DFT results

Ba2InGaS5 (Cmc21), at 300 K
functional: r2SCAN+rVV10
median phonon MFP for thermal transport: 13 nm
median speed of heat-carrying phonons: 2.1 km/s
τ_median of heat-conducting phonons: 6.2 ps

Sc2Te (Pnma), at 300 K
functional: DFT-r2SCAN
median phonon MFP for thermal transport: 32 nm
median speed of heat-carrying phonons: 2.5 km/s
τ_median of heat-conducting phonons: 13 ps

YPSe2S2 (P-1), at 600 K
functional: r2SCAN+rVV10
median phonon MFP for thermal transport: 15 nm
median speed of heat-carrying phonons: 1.9 km/s
τ_median of heat-conducting phonons: 7.4 ps

rhombohedral Mg2FeSbO6 (R3, rhombohedral), at 600 K
functional: r2SCAN+U
median phonon MFP for thermal transport: 28 nm
median speed of heat-carrying phonons: 4.1 km/s
τ_median of heat-conducting phonons: 5.8 ps